First-principles data

orthorhombic Ga₃PAsSb (space group Imm2, No. 44) / PET-OMat-S (machine-learned potential) / conventional cell volume (12 atoms) 297.2 Å³
orthorhombic Ba₄SbCl₅ (space group Immm, No. 71) / HSEsol / volume of the conventional unit cell 736.8 Å³ / number of atoms in the cell 20 / volume per atom 36.84 Å³
trigonal Ag₈CuSn₃ (space group P3m1, No. 156) / HSE06 / unit cell volume (12 atoms) 237.1 Å³
rhombohedral Sc₂PBi (space group R3̄m, No. 166) / r2SCAN / conventional cell volume (hexagonal axes) 270.8 Å³ / number of formula units Z 3
orthorhombic Mn₄AuB₄ (space group Immm, No. 71) / PBEsol / unit cell volume 163.3 Å³ / number of atoms in the cell 18 / volume per atom 9.070 Å³
tetragonal AgAl₈ (space group I4/mmm, No. 139) / r2SCAN / cell volume (Z = 2) 290.3 Å³
trigonal ordered Rb₀.₅Na₀.₅PbBi (space group P3m1, No. 156) / PBEsol / cell volume V 223.4 Å³ / number of atoms in the cell 6
tetragonal lithium orthotantalate (Li₃TaO₄) (space group I4̄2m, No. 121) / PBEsol / cell volume (16 atoms) 181.4 Å³
Hf4SnS9Se (space group P3m1) / rev-vdW-DF2 / unit cell volume 337.1 Å³ / number of atoms in the cell 15
rhombohedral AuCoS₂ (space group R3̄m, No. 166) / PBEsol / unit-cell volume (hexagonal axes, 12 atoms) 195.1 Å³ / volume per atom 16.26 Å³
cubic Cd₄SeS₃ (space group P4̄3m, No. 215) / PBEsol / unit cell volume 205.0 Å³ / number of formula units Z 1
zinc-blende FeN (space group F-43m) / optB88-vdW / unit cell volume (8 atoms) 75.86 Å³